Calculated properties

Crystal; System; Method; Remark; Calculated E_gap [eV]; expt.
fcc Ar; +1.6% biaxial strain in the (111) plane, other dimensions held; DSH; doubtful: the differences between the cells may be largely numerical noise or rounding; 14.76; unstrained Ar (fcc, Fm-3m): band gap 14.19 eV